Calculated properties

Formula  Space group  System  experiment  Method  Remark  Result
germanium containing 10^20.35 gallium atoms per cm³ as grown in a 10^−3.5 bar hydrogen ambient at 450 °C  -  -  -  Ours   (r2SCAN)  in holes, at the solubility limit  doping limit in cm⁻³ (log10) 20.62
V₂W₂MoC₃N₂  Cm, #8  -  -  AM05  -  DOS within ~0.4 eV of E_F 0.202 states/eV per atom
mercuric fluoride  Fm3̄m, #225  P = 1.5 GPa  -  PBEsol  -  minimum optical phonon frequency ω_min at the Γ point (imaginary modes negative) 202.3 cm^-1
CsCd₂AsI₂  P4̄m2, #115  -  -  HSE06  -  computed minimum direct energy gap 2.15 eV; computed band gap with SOC 1.98 eV
CsCd4SnAs2  P4/mmm  -  -  r2SCAN  -  E_f -0.3 eV per atom
CsCl-type CsBr  Pm-3m  at 4 GPa  CsBr (CsCl type, Pm-3m) at ambient pressure: C11 30.77 GPa (single crystal, 286 K), C12 8.07 GPa (single crystal, 298 K, adiabatic), C44 7.6 GPa (single crystal, 286 K); CsBr (Pm-3m) at ambient pressure: shear modulus 8.9 GPa (298 K, Hill average of single-crystal elastic constants, ultrasonic), Young's modulus 22.2 GPa (polycrystal, 300 K, Hill average computed from single-crystal elastic constants); CsBr (cubic, Pm-3m) at ambient pressure: Poisson's ratio 0.26 (polycrystal, 293 K)  PET-OMAD-S (machine-learned potential)  -  shear modulus (VRH average) 17.37 GPa; Young's modulus (Voigt–Reuss–Hill average) 44.66 GPa; C11 50.92 GPa; C12 26.57 GPa; C44 22.04 GPa; Poisson's ratio from the Hill-averaged bulk and shear moduli 0.285
sphalerite-type cadmium telluride  -  +2.4% strain applied along the [110] axis  unstrained CdTe (sphalerite, F-43m): band gap 1.5 eV (at Γ)  HSE06  -  computed smallest valence-to-conduction band gap at the same k-point 1.482 eV
Li₆Ni₅O₅F₆  I4/mmm, #139  -  -  r2SCAN+U  -  net magnetization 0.0 μ_B/atom
lithium sulfide  P6̄2m, #189  -  -  HSE06  -  computed bandgap 3.9 eV
Hf₂CH₂  P3̄m1, #164  -  -  r2SCAN  -  net magnetization 0.0 μ_B/atom
SiH  P3̄m1, #164  ultrathin sheet, 2L  -  r2SCAN+D3(BJ)  -  cleavage energy 0.2 J/m²
MgZnO2  P-6m2  -2% biaxial strain in the (0001) plane  -  rigid-ion Morse (force field)  -  E(ε) − E(0) 8.611 meV atom⁻¹; mean in-plane normal stress in the tension-positive convention -6.620 GPa
Rb₂Pt₄Pb₃  Fmmm, #69  -  -  r2SCAN+rVV10  -  mass density 8.18 g/cc; cohesive energy per atom 3.85 eV per atom; density of states at the Fermi level 0.42 per eV per atom
Y2Zr3O9  P-1  -  -  r2SCAN  -  mass density 5.69 g/cc; cohesive energy per atom 7.43 eV per atom
GaBP₂  P3m1, #156  +2% strain applied along the [0001] axis  -  GW (G₀W₀@PBE)  -  computed bandgap 0.9 eV
ScGaN2  P3m1  -  -  PBEsol  -  bulk modulus K 157 GPa
Ti2AlN  P63/mmc  at 10 GPa  Ti2AlN (MAX phase, P63/mmc) at ambient pressure: band gap 0 eV (a metal, no gap)  PBE  -  computed bandgap 0.0 eV
CaY₂Co₂  P6̄m2, #187  -  -  r2SCAN  -  mass density 4.12 g/cc; cohesive energy per atom 4.05 eV per atom; density of states at the Fermi level 0.504 per eV per atom
thorium dichloride  R3̄m, #166  -  -  rev-vdW-DF2  -  mass density 6.48 g/cc; formation energy ΔE_cp relative to the most competing phases 19 meV atom⁻¹; density of states at the Fermi level 0.46 per eV per atom
hexagonal cadmium sulfide  -  biaxially strained by +0.5% in the (0001) plane  -  MS2  -  E(ε) − E(0) 0.314 meV atom⁻¹; mean in-plane normal stress in the tension-positive convention 0.426 GPa
HfWMoC₂  R3m, #160  -  -  LDA  doubtful: it includes the strain energy of another functional's geometry  E_f -0.3 eV per atom
GaBr₂O₄(ClO₂)  P1, #1  -  -  G₀W₀@r2SCAN  -  minimum direct G0W0 band gap (r2SCAN starting point) 5.22 eV; lowest direct bandgap relative to the fundamental bandgap (one-shot GW from r2SCAN) 0.40 eV
PtGeS  Pmn2₁, #31  temperature: 300  -  Boltzmann equation in PBEsol  -  average κ_L (PBEsol, 300 K) 32.0 W m⁻¹ K⁻¹
Ba₁₁Gd₄O₁₇  P1̄, #2  -  -  r2SCAN  -  E_f -3.0 eV per atom